Simulation summary

When Pr2PdGa12 in P4/nbm is calculated with DFT (r2SCAN), the Pr 5d orbital occupancy per atom is 2.2, the praseodymium 5d band centre (filled states only, Fermi level at zero) is -2.68 eV, the Pd 4d orbital occupancy per atom is 9.2, the palladium 4d band centre (filled states only, Fermi level at zero) is -4.30 eV, the Ga 4s orbital occupancy per atom is 1.0 and the gallium 4s band centre (filled states only, Fermi level at zero) is -6.64 eV. When Ba8AuBi5 in I-4 is calculated with r2SCAN+rVV10, the Ba 5p orbital occupancy per atom is 6.0, the centre of gravity of the occupied Ba 5p states with respect to the top of the valence band is -13.60 eV, the Au 5d orbital occupancy per atom is 9.9, the centre of gravity of the occupied Au 5d states with respect to the top of the valence band is -3.99 eV, the Bi 6s orbital occupancy per atom is 1.8 and the centre of gravity of the occupied Bi 6s states with respect to the top of the valence band is -9.39 eV. We ran DFT (r2SCAN) on SrGa2P2 in P2/m and found that its Ga 4s orbital occupancy per atom is 1.1, its centre of gravity of the occupied Ga 4s states with respect to the top of the valence band is -7.15 eV, its Ga 4p orbital occupancy per atom is 1.9, its P 3p orbital occupancy per atom is 4.1 and its centre of gravity of the occupied P 3p states with respect to the top of the valence band is -3.20 eV. We ran r2SCAN+rVV10 on Rb3GdBr6 in C2 and found that its Rb 4p orbital occupancy per atom is 6.0, its centre of gravity of the occupied Rb 4p states with respect to the top of the valence band is -8.87 eV, its Gd 5d orbital occupancy per atom is 1.7, its Gd 4f orbital occupancy per atom is 7.1, its centre of gravity of the occupied Gd 4f states with respect to the top of the valence band is -3.37 eV and its Br 4p orbital occupancy per atom is 5.6. When Mg5NiRh4 in P4/mmm is calculated with DFT (r2SCAN), the Ni 3d orbital occupancy per atom is 9.1, the nickel 3d band centre (filled states only, Fermi level at zero) is -1.38 eV, the Rh 4d orbital occupancy per atom is 8.9 and the rhodium 4d band centre (filled states only, Fermi level at zero) is -1.76 eV. When La2CoAg in Amm2 is calculated with DFT (r2SCAN), the Ag 4d orbital occupancy per atom is 9.7 and the silver 4d band centre (filled states only, Fermi level at zero) is -5.46 eV. When Ba3(BO3)P in P6_3/mmc is calculated with DFT (r2SCAN), the O 2p orbital occupancy per atom is 5.1 and the centre of gravity of the occupied O 2p states with respect to the top of the valence band is -4.24 eV. We ran r2SCAN+rVV10 on Ta6TeSe2 in C2/m and found that its Ta 5d orbital occupancy per atom is 4.0, its tantalum 5d band centre (filled states only, Fermi level at zero) is -2.62 eV, its Te 5s orbital occupancy per atom is 1.8, its tellurium 5s band centre (filled states only, Fermi level at zero) is -12.44 eV, its Te 5p orbital occupancy per atom is 4.2 and its tellurium 5p band centre (filled states only, Fermi level at zero) is -4.23 eV. We ran DFT (r2SCAN) on Mo2SbS2 in P2_1/m and found that its Mo 4d orbital occupancy per atom is 5.3, its molybdenum 4d band centre (filled states only, Fermi level at zero) is -3.21 eV, its Sb 5s orbital occupancy per atom is 1.6, its antimony 5s band centre (filled states only, Fermi level at zero) is -9.66 eV, its Sb 5p orbital occupancy per atom is 3.3 and its antimony 5p band centre (filled states only, Fermi level at zero) is -3.22 eV. When CoIr2Ge4 in C2/m is calculated with DFT (r2SCAN), the Co 3d orbital occupancy per atom is 8.0, the cobalt 3d band centre (filled states only, Fermi level at zero) is -1.86 eV, the Ir 5d orbital occupancy per atom is 8.1, the iridium 5d band centre (filled states only, Fermi level at zero) is -3.03 eV, the Ge 4s orbital occupancy per atom is 1.5 and the germanium 4s band centre (filled states only, Fermi level at zero) is -8.71 eV. We ran r2SCAN+rVV10 on C37H28O4 in I-4 and found that its C 2p orbital occupancy per atom is 2.8, its centre of gravity of the occupied C 2p states with respect to the top of the valence band is -4.77 eV, its H 1s orbital occupancy per atom is 0.7, its centre of gravity of the occupied H 1s states with respect to the top of the valence band is -6.18 eV, its O 2p orbital occupancy per atom is 4.2 and its centre of gravity of the occupied O 2p states with respect to the top of the valence band is -4.79 eV. We ran r2SCAN+rVV10 on AuGa5Te8 in P-42m and found that its Au 5d orbital occupancy per atom is 9.8, its centre of gravity of the occupied Au 5d states with respect to the top of the valence band is -3.80 eV, its Ga 4s orbital occupancy per atom is 1.2, its centre of gravity of the occupied Ga 4s states with respect to the top of the valence band is -7.47 eV, its Ga 4p orbital occupancy per atom is 1.9 and its Te 5s orbital occupancy per atom is 1.7.